Calculated properties

Crystal & Functional & Remark & Calculated E_g excluding tail states [eV] \\
\hline
amorphous silicon-arsenic-tellurium-sulfur (5 at.% Si, 27 at.% As, 12.2 at.% Te and 55.8 at.% S) & HSE06 hybrid DFT & a learned potential made the glass & 2.326 \\